Computed values

## CuGaRhO4 (space group P4122)
r2SCAN results
phonon entropy at 50 K: 8.4 J/(mol K)
phonon entropy at 100 K: 31.5 J/(mol K)
phonon entropy at 200 K: 83.3 J/(mol K)
phonon entropy at 298 K: 130.9 J/(mol K)
phonon entropy at 600 K: 235.2 J/(mol K)
phonon entropy at 1000 K: 320.6 J/(mol K)

## Sc2AgIn (space group P4/mmm)
r2SCAN results
energy above the ground-state hull: 22 meV/atom
cohesive energy per atom: 3.74 eV/atom
DOS at EF: 0.77 per eV per atom
bare electronic specific heat coefficient γ: 7.28 mJ/(mol K²)
crystallographic density Dx: 6.10 g/cm^3

## TaNi3 (space group Pmmn)
r2SCAN results
phonon entropy at 50 K: 7.2 J/(mol K)
phonon entropy at 100 K: 32.8 J/(mol K)
phonon entropy at 200 K: 83.2 J/(mol K)
phonon entropy at 298 K: 118.8 J/(mol K)
phonon entropy at 600 K: 186.0 J/(mol K)
phonon entropy at 1000 K: 236.4 J/(mol K)

## melt-quenched amorphous germanium-arsenic-tellurium (34 at.% Ge, 32 at.% As and 34 at.% Te)
r²SCAN+rVV10 results
remark: a learned potential made the glass
vibrational entropy at 300 K: 5.05 k_B per atom
zero-point energy per atom: 24.8 meV/atom